DFT results

compound & space group & case & functional & result \\
\hline
KBaP & F-43m, no. 216 & element: Ba & r2SCAN+rVV10, harmonic & first phonon band gap edge ratio from r2SCAN (upper/lower, 1 when there is no gap) 1.12; r2SCAN-calculated energy of zero-point motion 23.0 meV atom⁻¹; harmonic vibrational entropy at 298 K from r2SCAN 123.0 J/(mol K); harmonic phonon specific heat Cph at 298 K using the r2SCAN functional 72.3 J/(mol K); average vibrational frequency of Ba (r2SCAN) 76 cm⁻¹; single-axis r.m.s. atomic displacement √⟨u²⟩ of Ba at T = 298 K (r2SCAN with van der Waals correction) 0.122 Å \\
YSiH & Cmcm, no. 63 & element: H & r2SCAN, harmonic & first phonon band gap edge ratio from r2SCAN (upper/lower, 1 when there is no gap) 1.04; r2SCAN-calculated energy of zero-point motion 83.7 meV atom⁻¹; harmonic vibrational entropy at 298 K from r2SCAN 57.0 J/(mol K); average vibrational frequency of H (r2SCAN) 912 cm⁻¹; hydrogen mean force constant ⟨F⟩ calculated with r2SCAN 50 N/m; one-dimensional root-mean-square displacement of hydrogen at 0 K from r2SCAN 0.1365 Å \\
LiBa₂OsO₆ & Fm-3m, no. 225 & - & r2SCAN, harmonic & first phonon band gap edge ratio from r2SCAN (upper/lower, 1 when there is no gap) 1.06; r2SCAN-calculated energy of zero-point motion 55.7 meV atom⁻¹; harmonic vibrational entropy at 298 K from r2SCAN 243 J/(mol K); harmonic phonon specific heat Cph at 298 K using the r2SCAN functional 203 J/(mol K) \\
double perovskite Na₂TiTeO₆ & - & - & r2SCAN, harmonic & first phonon band gap edge ratio from r2SCAN (upper/lower, 1 when there is no gap) 1.09; r2SCAN-calculated energy of zero-point motion 66.0 meV atom⁻¹; harmonic vibrational entropy at 298 K from r2SCAN 188 J/(mol K) \\